{"formula": "orthorhombic Ti₂CoIrGe₂", "sg": "Pmc2₁", "xc": "DFT (r2SCAN)", "cell volume V [Å³]": 173.0, "number of atoms in the cell": 12, "volume per atom [Å³]": 14.41}
{"formula": "monoclinic Li₂TaSbN₄", "sg": "C2/m", "xc": "DFT (LDA)", "cell volume V (16 atoms) [Å³]": 167.4, "volume per atom [Å³]": 10.46}
{"formula": "LaFeGe2O7", "sg": "C2", "xc": "DFT (r2SCAN)", "cell volume V (Z = 4) [Å³]": 610.3, "volume per atom [Å³]": 13.87}
{"formula": "orthorhombic Y₂Co₂In", "sg": "Immm", "xc": "PET-OMat-S (machine-learned potential)", "cell volume V (10 atoms) [Å³]": 200.0}
{"formula": "orthorhombic NaAuGe", "sg": "Pnma", "xc": "DFT (r2SCAN)", "cell volume V [Å³]": 242.3, "number of formula units Z": 4}
{"formula": "Ta3In", "sg": "Pm-3n", "xc": "DFT (r2SCAN)", "cell volume V (8 atoms) [Å³]": 148.7, "volume per atom [Å³]": 18.59}
{"formula": "orthorhombic NdTe₂Se", "sg": "Cmcm", "xc": "optB86b-vdW", "cell volume V [Å³]": 463.8, "number of formula units Z": 4}
{"formula": "hexagonal Pt₅Rh", "sg": "P6̄2m", "xc": "hybrid DFT (HSE06)", "cell volume V (6 atoms) [Å³]": 89.96}
{"formula": "orthorhombic BaPd₂Sn", "sg": "Pmmn", "xc": "DFT (r2SCAN)", "cell volume V (Z = 2) [Å³]": 207.7}
{"formula": "cubic Sr₈ScAl₃Ru₄O₂₄", "sg": "Pm3̄m", "xc": "DFT (r2SCAN)", "cell volume V [Å³]": 469.6, "number of atoms in the cell": 40, "volume per atom [Å³]": 11.74}
{"formula": "tetragonal SrNbO₃", "sg": "P4/mbm", "xc": "DFT (r2SCAN)", "cell volume V [Å³]": 130.9, "number of atoms in the cell": 10}
{"formula": "trigonal BaCd₂O₃", "sg": "P3̄m1", "xc": "WC", "cell volume V [Å³]": 90.76, "number of formula units Z": 1, "volume per atom [Å³]": 15.13}
{"formula": "rhombohedral In₃AlO₆", "sg": "R3̄", "xc": "DFT (PBEsol)", "cell volume V (hexagonal axes) [Å³]": 711.6, "number of formula units Z": 6}
{"formula": "tetragonal Ag₂Cu₃", "sg": "P4/mmm", "xc": "DFT (r2SCAN)", "cell volume V (10 atoms) [Å³]": 138.1}
{"formula": "hexagonal BaAlGe", "sg": "P6̄m2", "xc": "PET-MAD-S 1.6 (machine-learned potential)", "cell volume V (3 atoms) [Å³]": 84.95, "volume per atom [Å³]": 28.32}
{"formula": "CoCuIn3", "sg": "P3m1", "xc": "MACE-MPA-0 (machine-learned potential)", "cell volume V (Z = 1) [Å³]": 93.20}
{"formula": "Bi4Cr3RhO12", "sg": "R3", "xc": "r²SCAN+U", "cell volume V (hexagonal axes) [Å³]": 726.0, "number of formula units Z": 3, "volume per atom [Å³]": 12.10}
{"formula": "monoclinic MgAu₂SiSSe₃", "sg": "Cm", "xc": "DFT (LDA)", "cell volume V (16 atoms) [Å³]": 355.9}
{"formula": "IrCoGe2", "sg": "P4/mmm", "xc": "DFT (PBEsol)", "cell volume V [Å³]": 52.68, "number of atoms in the cell": 4, "volume per atom [Å³]": 13.17}
{"formula": "tetragonal Mn₂CoAlC", "sg": "P4/mmm", "xc": "DFT (r2SCAN)", "cell volume V (5 atoms) [Å³]": 58.40}
{"formula": "cubic Er₃Al₅O₁₂", "sg": "Ia3̄d", "xc": "hybrid DFT (HSE06)", "cell volume V (Z = 8) [Å³]": 1699}
{"formula": "orthorhombic Sr₂Ga₂O₅", "sg": "Pbca", "xc": "r²SCANh", "cell volume V (72 atoms) [Å³]": 1025}
{"formula": "hcp Au", "sg": "P63/mmc", "xc": "EAM (force field)", "cell volume V [Å³]": 33.64, "number of atoms in the cell": 2}
{"formula": "orthorhombic Sc₂Zn₃Si", "sg": "Fmmm", "xc": "DFT (r2SCAN)", "cell volume V [Å³]": 803.8, "number of atoms in the cell": 48, "volume per atom [Å³]": 16.75}